First-principles data

We ran r2SCAN+rVV10 on a SnSe<sub>2</sub>(0001)/Bi<sub>2</sub>Se<sub>3</sub>(0001) junction and found that its work of separation is 0.242 J/m², its shortest distance across is 3.42 Å and its interface dipole is -0.0250 eV.
We ran r2SCAN with HSE06 band edges on a Ba<sub>i</sub> center in BaSr<sub>3</sub>F<sub>8</sub> in Pm-3m and found that its unpaired electrons (charge +2) is 0.00, its unpaired electrons (charge +1) is 1 and its unpaired electrons (charge 0) is 2.
We ran DFT (r2SCAN) on ScHf<sub>2</sub>Pt<sub>2</sub> in P4/mbm and found that its states at Fermi level with spin-orbit coupling is 0.78 per eV per atom and its cohesive energy with spin-orbit coupling is 6.26 eV/atom.
We ran MACE-MPA-0 (machine-learned potential) on Sc<sub>3</sub>GaO in Pmmm and found that its volume is 17.1 Å³/atom.
Experiment gives LaF3 (hexagonal, P-3c1) a formation enthalpy of -1700 kJ/mol (298 K). When LaF<sub>3</sub> (lanthanum fluoride) in P6<sub>3</sub>cm is calculated with DFT (r2SCAN), the energy of formation is -4.51 eV/atom.
We ran r2SCAN+SOC on Ca<sub>3</sub>Mg<sub>2</sub>Cu<sub>2</sub>As<sub>4</sub> in P-3m1 (remark: The undoped crystal's own electrons and holes change the coefficient by 10 μV/K or more up to 10¹⁸ per cm³ at 600 K and up to 10¹⁹ at 900 K, and the second set's often at heavier doping and lower temperature too. Those values hang on the gap, and on giving electrons and holes the same relaxation time. r2SCAN usually makes a gap too narrow. HSE06 gives these bands a gap of 0.87 eV) and found that its undoped Seebeck coefficient (a, 300 K) is 255 μV/K, its undoped Seebeck coefficient (a, 600 K) is 154 μV/K, its undoped Seebeck coefficient (a, 900 K) is 119 μV/K, its undoped Seebeck coefficient (c, 300 K) is -754 μV/K, its undoped Seebeck coefficient (c, 600 K) is -594 μV/K and its undoped Seebeck coefficient (c, 900 K) is -525 μV/K.
We ran r2SCAN with HSE06 band edges on BP(001) covered by Al (remark: this method failed a lab check: a barrier's change between two contacts on one III–V crystal; this method failed a lab check: a barrier's change between two nitrides or other such compounds on Si or Ge) and found that its electron barrier is 0.854 eV and its hole barrier is 1.09 eV.
We ran DFT (r2SCAN) on TiMn<sub>2</sub>Ir<sub>3</sub> in Cmmm and found that its nearest neighbours (Ti–Ir) is 2.62 Å and its nearest neighbours (Mn–Ir) is 2.65 Å.